r2SCAN+rVV10 predicts that Rh(111) on Ga2O3(11−20) (corundum structure) (remark: this method failed a lab check: a work of adhesion's change between two substrates) has a work of separation of 1.71 J/m², a work of adhesion (at most twice the metal's surface energy) of 1.71 J/m² and a contact angle of 111 degrees.
r2SCAN+rVV10 and r2SCAN gives NaCl-type TlBr an electron Frohlich coupling of 2.51, an electron polaron binding of 37 meV, an electron polaron mass of 0.51 m_e, a hole Frohlich coupling of 2.82, a hole polaron binding of 42 meV and a hole polaron mass of 0.69 m_e.